Zr3Al2 (P4_2/mnm, #136); DFT (r2SCAN); interband imaginary permittivity ε″ at 3 eV 14; interband imaginary permittivity ε″ at 5 eV 8.5
HfOS (P213); r²SCAN+rVV10; heat of formation -2.85 eV per atom
Ruddlesden–Popper NaSmTiO4 (P4/nmm, #129); DFT (r2SCAN); shear modulus 57.9 GPa; E 151 GPa; Poisson's ratio 0.30; density 5.35 g/cm3; B 126 GPa; universal anisotropy factor AU 0.53
SbSe5 (P2/m); r²SCAN+SOC; cell volume per atom 25.5 Å^3/atom
scheelite-type BaMoO4; r²SCAN+D4; C33 87.9 GPa; C44 29.4 GPa; C66 35.8 GPa
Sc3As2Te (P6_3/mmc, #194); SCAN+rVV10 (remark: doubtful: it includes the strain energy of another functional's geometry); heat of formation -1.53 eV per atom
KNaEuNbO5 (P4/nmm), (101) surface, ending in half a plane of Na over 2 O; DFT (r2SCAN); Na surface-atom displacement along the outward normal, referenced to the slab center -0.18 Å
Tl3CaMn2Cl9 (P-3m1, #164); r²SCAN+U+rVV10; shortest Mn–Cl distance 2.47 Å; shortest Ca–Cl distance 2.65 Å; shortest Tl–Cl distance 3.46 Å
F-43m CdTe (110)/Pnnm FeAs2 (010) interface; r²SCAN+rVV10; work of separation (WoS) 0.56 J m-2; closest atomic contact across the interface 2.59 Å; interface dipole barrier -0.41 eV
Ba3Ag4Sn8 (C2/m); DFT (r2SCAN); density of states at the Fermi energy including spin-orbit interaction 0.28 per eV per atom
MgFe2Ni3Sb3 (I-4m2, #119); r²SCAN+DMFT at 600 K with a fixed double counting, paramagnetic; DMFT spectral gap in the paramagnetic state 0.0 eV; largest instantaneous local magnetic moment along one axis from DMFT 2.82 Bohr magnetons; largest long-time local moment (z component, paramagnetic DMFT) 2.64 Bohr magnetons
HoRuGa3 (Pm-3m, #221); DFT (r2SCAN); real part of the dielectric constant at a wavelength of 633 nm 2.1; optical dielectric constant (imaginary part, 633 nm) 25
ScZrIn2 (P4/mmm); DFT (r2SCAN); interband imaginary permittivity ε″ at 0.5 eV 33; interband imaginary permittivity ε″ at 0.75 eV 28; interband imaginary permittivity ε″ at 1 eV 16; interband imaginary permittivity ε″ at 1.25 eV 15; interband imaginary permittivity ε″ at 1.5 eV 16; interband imaginary permittivity ε″ at 2 eV 17
Mn6O7F5 (P1, #1); hybrid DFT (HSE06); calculated E_gap 2.98 eV
Sc4Rh2Ga (R-3m, #166); DFT (r2SCAN); width of the photon-energy range with hyperbolic dispersion 0.00 eV; average imaginary part of the interband relative permittivity (800–2500 nm) 35
La2Ir (P-3m1, #164); r²SCAN+rVV10; resistivity–mean free path product along the worst axis 19.4 ×10⁻¹⁶ Ω m²
YPt2In5 (Immm); DFT (r2SCAN); elastic stiffness C11 129 GPa; elastic stiffness C12 71.7 GPa; elastic stiffness C13 65.3 GPa; elastic stiffness C22 149 GPa; elastic stiffness C23 78.3 GPa; elastic stiffness C33 154 GPa
LaPdPtAl (P-6m2, #187); DFT (r2SCAN); abs(CQ) for Al 12.1 MHz; highest nuclear quadrupole resonance frequency of aluminum 3.63 MHz
Pmn2_1 Cu3AsS4 (010) with a P4/nmm CuMnAs (100) overlayer; r²SCAN+rVV10 with HSE06 band edges (remark: this method failed a lab check: a barrier's change between two metals on one substrate); electron Schottky barrier 0.326 eV; hole Schottky barrier 0.643 eV
CoSn(PO4)2 (C2/m, #12); r²SCAN+U; calculated E_gap 3.36 eV
Nb2CuSn (P4/mmm, #123); PBEsol+DMFT; largest paramagnetic-state d-shell local moment at long times 0.082 Bohr magnetons; largest equal-time local magnetic moment of any d shell 1.729 Bohr magnetons; m*/m_band 1.096
YNi2Ga2 (P4/nmm, #129); DFT (r2SCAN); volume dependence of the magnetic moment, ∂ln m/∂ln V 2.44
Ca2CrReO6 (P2_1/c, #14); hybrid DFT (HSE06); calculated E_gap 1.13 eV
Ta4W5 (P-3m1, #164); DFT (PBEsol); bulk modulus K 269 GPa